Q: What does r2SCAN+rVV10 give for bismuth diselenide (BiSe₂) in C2/m?
A: The hole DOS mass m_dh is 0.95 m_e, the effective density of states in the valence band at 300 K is 2.3e+19 per cm³ and the energy separation ΔE to the next valence band is 0.12 eV.

Task: estimate the r2SCAN+rVV10 result for CsLiO in Cmce.
Answer: hole DOS mass m_dh 6.8 m_e, effective density of states in the valence band at 300 K 4.5e+20 per cm³ and energy separation ΔE to the next valence band 0.00 eV

Q: What does r2SCAN+rVV10 give for Cd₃Ga₂Cl₈ in C2/m?
A: The hole DOS mass m_dh is 5.0 m_e, the effective density of states in the valence band at 300 K is 2.8e+20 per cm³ and the energy separation ΔE to the next valence band is 0.09 eV.

Q: What does r2SCAN+rVV10 give for GaTeI in Pmn2₁?
A: The hole DOS mass m_dh is 1.6 m_e, the effective density of states in the valence band at 300 K is 4.9e+19 per cm³ and the energy separation ΔE to the next valence band is 0.14 eV.